{"formula": "orthorhombic ZrMn2Ti3Nb3Au3", "sg": "Cmm2", "xc": "r2SCAN", "remark": "another spin order may be lower", "magnetic moment per formula unit [μB]": 4.76}